RuCo2Al3 (P4/mmm) | r²SCAN | unit cell volume (Z = 1): 71.96 Å³
Y₄Au₃Cd (P4/mmm) | r²SCAN | volume of the unit cell (Z = 1): 190.4 Å³ | volume per atom: 23.80 Å³
NaCdAs (P6̄m2) | SCAN | unit cell volume: 77.96 Å³ | number of atoms in the cell: 3 | volume per atom: 25.99 Å³
Rb₂Se₃ (Cmc2₁) | GGA-PBEsol | cell volume V: 644.3 Å³ | number of formula units Z: 4 | volume per atom: 32.22 Å³
Ti2AlRh (P4/mmm) | AM05 | unit cell volume: 59.09 Å³ | number of formula units Z: 1
CeY₃Ag₂ (P4/mmm) | GGA-PBEsol | unit cell volume (Z = 1): 148.2 Å³ | volume per atom: 24.70 Å³
TbNiGe2 (Cmcm) | GGA-PBE | unit cell volume: 289.1 Å³ | number of atoms in the cell: 16
BaZrPb₂O₆ (P4mm) | GGA-PBEsol | unit cell volume (Z = 1): 150.8 Å³ | volume per atom: 15.08 Å³
C3BrN (P21/m) | r2SCAN+D3(BJ) (remark: doubtful: it relaxed to a cell whose proportions differ from the given one's by over 8%) | unit-cell volume (Z = 2): 186.2 Å³
NaLiAl₂Se₄ (I4̄) | HSEsol | unit cell volume: 392.8 Å³ | number of atoms in the cell: 16
Ta₅W₄Fe (P4/mmm) | r²SCAN | unit cell volume (Z = 1): 163.6 Å³
Tc(SeO3)2 (P21/c) | r²SCAN | volume of the conventional unit cell (18 atoms): 286.0 Å³